Simulation summary

Ge1 Hf1 Te1 (space group P4/nmm), electron carriers by r2SCAN with spin–orbit coupling (remark: The undoped crystal's own electrons and holes change the coefficient by 10 μV/K or more up to 10²¹ per cm³ at 300 K, up to 10²¹ at 600 K and up to 10²¹ at 900 K, and the second set's often at heavier doping and lower temperature too. Those values, of which some even have their sign reversed, hang on the overlap, and on giving electrons and holes the same relaxation time. r2SCAN can close a real gap. HSE06 gives these bands no gap) → thermopower S with 1e+21 carriers/cm³ at 300 K 2 uV/K
O5 S1 Ti1 (space group Pnma), hole-type charge carriers by HSE06 with spin–orbit coupling → thermopower S with 1e+18 carriers/cm³ at 300 K 687 uV/K, thermopower S with 1e+19 carriers/cm³ at 300 K 489 uV/K, thermopower S with 1e+20 carriers/cm³ at 300 K 290 uV/K, thermopower S with 1e+21 carriers/cm³ at 300 K 94 uV/K
KH4C2PO6 (space group P21), hole-type charge carriers by HSE06 with spin–orbit coupling (remark: The holes are so heavy that they may hop rather than move in bands, which the calculation assumes) → thermopower S with 1e+18 carriers/cm³ at 300 K 758 uV/K, thermopower S with 1e+19 carriers/cm³ at 300 K 559 uV/K, thermopower S with 1e+20 carriers/cm³ at 300 K 361 uV/K, thermopower S with 1e+21 carriers/cm³ at 300 K 164 uV/K
β-Zn2V2O7 (space group C2/m), holes by HSE06 with spin–orbit coupling → thermopower S with 1e+18 carriers/cm³ at 300 K 654 uV/K, thermopower S with 1e+19 carriers/cm³ at 300 K 456 uV/K, thermopower S with 1e+20 carriers/cm³ at 300 K 261 uV/K, thermopower S with 1e+21 carriers/cm³ at 300 K 102 uV/K
Bi4 S7 Sn1 (space group P-3m1), hole-type charge carriers by r2SCAN with spin–orbit coupling (remark: The undoped crystal's own electrons and holes change the coefficient by 10 μV/K or more up to 10¹⁸ per cm³ at 300 K, up to 10²⁰ at 600 K and up to 10²⁰ at 900 K, and the second set's often at heavier doping and lower temperature too. Those values, of which some even have their sign reversed, hang on the gap, and on giving electrons and holes the same relaxation time. r2SCAN usually makes a gap too narrow. HSE06 gives these bands a gap of 0.50 eV) → thermopower S with 1e+18 carriers/cm³ at 300 K 395 uV/K, thermopower S with 1e+19 carriers/cm³ at 300 K 478 uV/K, thermopower S with 1e+20 carriers/cm³ at 300 K 290 uV/K, thermopower S with 1e+21 carriers/cm³ at 300 K 117 uV/K
La3AgSiS7 (space group P63), electrons by r2SCAN with spin–orbit coupling → thermopower S with 1e+18 carriers/cm³ at 300 K -570 uV/K, thermopower S with 1e+19 carriers/cm³ at 300 K -372 uV/K, thermopower S with 1e+20 carriers/cm³ at 300 K -178 uV/K
Ba2Bi2O5 (space group P4/mmm), holes by r2SCAN with spin–orbit coupling (remark: The undoped crystal's own electrons and holes change the coefficient by 10 μV/K or more up to 10²⁰ per cm³ at 300 K, up to 10²⁰ at 600 K and up to 10²⁰ at 900 K, and the second set's often at heavier doping and lower temperature too. Those values, of which some even have their sign reversed, hang on the overlap, and on giving electrons and holes the same relaxation time. r2SCAN can close a real gap. HSE06 gives these bands no gap) → thermopower S with 1e+18 carriers/cm³ at 300 K -14 uV/K, thermopower S with 1e+19 carriers/cm³ at 300 K -13 uV/K, thermopower S with 1e+20 carriers/cm³ at 300 K -12 uV/K, thermopower S with 1e+21 carriers/cm³ at 300 K 11 uV/K
antiferroelectric NaCN (space group Pmmn), holes by HSE06 with spin–orbit coupling → thermopower S with 1e+18 carriers/cm³ at 300 K 688 uV/K, thermopower S with 1e+19 carriers/cm³ at 300 K 489 uV/K, thermopower S with 1e+20 carriers/cm³ at 300 K 293 uV/K, thermopower S with 1e+21 carriers/cm³ at 300 K 111 uV/K
B4 Li2 O7 (space group I41cd), electron carriers by r2SCAN with spin–orbit coupling → thermopower S with 1e+18 carriers/cm³ at 300 K -444 uV/K, thermopower S with 1e+19 carriers/cm³ at 300 K -250 uV/K, thermopower S with 1e+20 carriers/cm³ at 300 K -90 uV/K, thermopower S with 1e+21 carriers/cm³ at 300 K -23 uV/K
laitakarite (Bi4Se3), electron carriers by HSE06 with spin–orbit coupling → thermopower S with 1e+18 carriers/cm³ at 300 K -41 uV/K, thermopower S with 1e+19 carriers/cm³ at 300 K -42 uV/K, thermopower S with 1e+20 carriers/cm³ at 300 K -42 uV/K, thermopower S with 1e+21 carriers/cm³ at 300 K -29 uV/K
As1 Bi1 Sr3 (space group Pmmn), electron carriers by HSE06 with spin–orbit coupling → thermopower S with 1e+18 carriers/cm³ at 300 K -303 uV/K, thermopower S with 1e+19 carriers/cm³ at 300 K -172 uV/K, thermopower S with 1e+20 carriers/cm³ at 300 K -87 uV/K, thermopower S with 1e+21 carriers/cm³ at 300 K -61 uV/K
Bi1 Cu1 Mo2 O8 (space group P1), hole-type charge carriers by r2SCAN with spin–orbit coupling (remark: The undoped crystal's own electrons and holes change the coefficient by 10 μV/K or more up to 10¹⁸ per cm³ at 600 K and up to 10²⁰ at 900 K, and the second set's often at heavier doping and lower temperature too. Those values, of which some even have their sign reversed, hang on the gap, and on giving electrons and holes the same relaxation time. r2SCAN usually makes a gap too narrow. HSE06 gives these bands a gap of 1.65 eV; The holes are so heavy that they may hop rather than move in bands, which the calculation assumes) → thermopower S with 1e+18 carriers/cm³ at 300 K 727 uV/K, thermopower S with 1e+19 carriers/cm³ at 300 K 529 uV/K, thermopower S with 1e+20 carriers/cm³ at 300 K 330 uV/K, thermopower S with 1e+21 carriers/cm³ at 300 K 134 uV/K